formula; symmetry; functional; result
Al2S3 (dialuminum trisulfide); C2/c, No. 15; PET-OMat-S (machine-learned potential); unit cell volume (20 atoms) 363.6 Å³
Ge2 S1 Te1; P2_1/m, No. 11; r2SCAN+rVV10; "unit-cell volume 192.5 Å³; number of formula units Z 2"
Al1 W1; Pm-3m, No. 221; AM05; "unit-cell volume (2 atoms) 29.69 Å³; volume per atom 14.84 Å³"
Ni16 Si7 W6; Fm-3m, No. 225; DFT (PBE); "cell volume 1376 Å³; number of atoms in the cell 116"
K1 Mo4 S6 Se2; P-1, No. 2; r2SCAN meta-GGA; "cell volume V 301.6 Å³; number of formula units Z 1; volume per atom 23.20 Å³"
Na2PdCl6 (disodium hexachloropalladate); R-3, No. 148; rVV10; "conventional cell volume (hexagonal axes) 623.2 Å³; number of formula units Z 3; volume per atom 23.08 Å³"
Au3 Zn1; Pm-3m, No. 221; PET-OMat-S (machine-learned potential); "cell volume 68.72 Å³; number of atoms in the cell 4; volume per atom 17.18 Å³"
Al1 F32 Ga6 In8 Mo1; P-1, No. 2; r2SCAN meta-GGA; "cell volume (Z = 1) 738.2 Å³; volume per atom 15.38 Å³"
As1 Mg2 Rb1 Se1; I-4m2, No. 119; DFT-LDA; volume of the unit cell (10 atoms) 307.2 Å³
C2 Cu1 N2 S2; P2_1/c, No. 14; rVV10; "unit cell volume 247.2 Å³; number of formula units Z 2"
Hf5 O3 Zr1; P31m, No. 157; DFT (PBEsol); "cell volume (Z = 1) 136.3 Å³; volume per atom 15.15 Å³"
Si2 Ta3 Ti1; F222, No. 22; r2SCAN meta-GGA; "cell volume 762.7 Å³; number of formula units Z 8"
Hg1 P4 Sc4 Te1; R3m, No. 160; MACE-MPA-0 (machine-learned potential); "conventional cell volume (hexagonal axes) 616.8 Å³; number of atoms in the cell 30"
Mo3 Pt1 Ta4; Pmmm, No. 47; r2SCAN meta-GGA; "conventional cell volume 133.0 Å³; number of atoms in the cell 8"
Co3 Rh1; Cmmm, No. 65; PET-OMat-S (machine-learned potential); conventional cell volume (Z = 2) 95.27 Å³
LiHF2 (lithium hydrogen fluoride); P4/mmm, No. 123; PET-MAD-S 1.6 (machine-learned potential); "volume of the unit cell 44.54 Å³; number of formula units Z 1"